## Mg4GeSi (P4/mmm)
r2SCAN results
energy above the ground-state hull: 0.0 meV per atom
atomisation energy per atom: 2.84 eV atom⁻¹
mass per unit volume: 2.57 g cm⁻³

## monoclinic BaSrSn$_{2}$Se$_{4}$ (P2/m)
r2SCAN+rVV10 results
modulus of rigidity: 26.0 GPa
Young's modulus of elasticity: 66.1 GPa
Poisson ratio: 0.27
mass per unit volume: 5.32 g cm⁻³
bulk modulus (K): 48.5 GPa
universal elastic anisotropy index: 1.9

## WSSe on MoS2
r2SCAN+rVV10 with HSE06 band edges results
conduction band discontinuity ΔE$_{c}$ (positive if higher in the top layer): 0.810 eV

## BaSr2GaO4F (I4/mcm), Cl on O's site
HSE06 results
remark: further charges may be stable
(+/−) CTL above the VBM: 4.99 eV
(+/−) CTL below the CBM: 0.74 eV

## monoclinic Fr$_{2}$Ag$_{2}$SeS (P2$_{1}$/m)
r2SCAN+rVV10 results
energy above the ground-state hull: 26 meV per atom
mass per unit volume: 5.24 g cm⁻³
formation energy with SOC: -0.735 eV atom⁻¹

## tetragonal La$_{4}$PtAg$_{3}$ (P4/mmm)
r2SCAN results
ε$_{2}$ at 3 eV excluding the intraband (Drude) term: 7.3
ε$_{2}$ at 5 eV excluding the intraband (Drude) term: 7.0

## CdMg3S3Se (R3m)
PBEsol results
C$_{13}$: 38.14 GPa
C$_{33}$: 89.45 GPa
C$_{44}$: 14.50 GPa
isotropic Poisson ratio (VRH): 0.361
speed of sound (longitudinal, polycrystalline): 5.007 km s⁻¹
transverse acoustic velocity v$_{T}$ in polycrystalline form: 2.337 km s⁻¹

## melt-quenched amorphous O-Al-Hf (25 at.% Al and 12.5 at.% Hf, balance O), point defect $\mathrm{C_{i}}$, site average
HSE06 results
remark: this method failed its lab check; a learned potential made the glass
(3−/4−) CTL above the VBM: 3.70 eV
(3−/4−) CTL below the CBM: 2.03 eV
(4+/2+) CTL above the VBM: 2.47 eV
(4+/2+) CTL below the CBM: 3.26 eV
(2+/0) CTL above the VBM: 3.65 eV
(2+/0) CTL below the CBM: 2.08 eV

## Cu5Si2Te7 (C2)
r2SCAN+rVV10 results
Fermi-level DOS including spin-orbit effects: 0.30 per eV per atom

## monoclinic Hf(AsO$_{4}$)F (C2/m)
r2SCAN results
Frohlich mass (hole): 7.2 m_e
Fröhlich-model mass m* of conduction electrons: 1.5 m_e

## vacancy-ordered double perovskite rubidium chloroplatinate
r2SCAN+D3(BJ)-ATM results
theoretical E$_{g}$ (direct): 2.084 eV

## trigonal Ga$_{3}$SbN$_{3}$As (P3m1)
r2SCAN results
lowest zone-centre optic mode frequency (negative when imaginary): 38.65 cm-1